First-principles data

- Br6 Na2 Pu1 Tl1 [R3, #146]: r2SCAN+rVV10 magnetisation 0.18 T
- Al1 O4 W1 [C2/m, #12], (110)-oriented surface, 4.8 Å film: hybrid DFT (HSE06) calculated band gap 2.17 eV